According to HISS, hexagonal Ba3Sr3As4P2 (P-62m, #189) has a volume of the unit cell (12 atoms) of 389.8 Å³ and a volume per atom of 32.49 Å³.
According to r2SCAN, EuIrAgH6 (F-43m) has a volume of the unit cell of 375.8 Å³ and a number of formula units Z of 4.
According to r2SCAN+rVV10, rhombohedral SbAs7 (R3m, #160) has a volume of the unit cell (hexagonal axes) of 562.1 Å³, a number of formula units Z of 3 and a volume per atom of 23.42 Å³.
According to PET-OMAD-S (machine-learned potential), monoclinic Ga2SSe2 (Cm, #8) has a volume of the unit cell (10 atoms) of 233.3 Å³.
According to r2SCAN, tetragonal RbB2PO6 (I4_1/acd, #142) has a volume of the unit cell (Z = 16) of 1866 Å³ and a volume per atom of 11.66 Å³.
At the PET-OMat-S (machine-learned potential) level, tetragonal CoCuAs (P4/nmm, #129) shows a volume of the unit cell (Z = 2) of 79.98 Å³.
According to SCAN, hexagonal Co6HfSiGe5 (P6mm, #183) has a volume of the unit cell (Z = 1) of 162.4 Å³ and a volume per atom of 12.49 Å³.
At the r2SCAN level, cubic Ba4Bi3 (I-43d, #220) shows a volume of the unit cell of 1214 Å³ and a number of atoms in the cell of 28.
According to PBE, rhombohedral TaNb3C2N2 (R-3m, #166) has a volume of the unit cell (hexagonal axes) of 264.6 Å³ and a number of formula units Z of 3.
At the rev-vdW-DF2 level, L12 LaPd3 shows a volume of the unit cell (Z = 1) of 73.83 Å³.
According to SevenNet-0 (machine-learned potential), rhombohedral Co2Se3 (R-3c, #167) has a volume of the unit cell (hexagonal axes) of 498.0 Å³, a number of atoms in the cell of 30 and a volume per atom of 16.60 Å³.
According to r2SCAN, hexagonal NdAgPb (P6_3mc, #186) has a volume of the unit cell of 157.7 Å³, a number of atoms in the cell of 6 and a volume per atom of 26.29 Å³.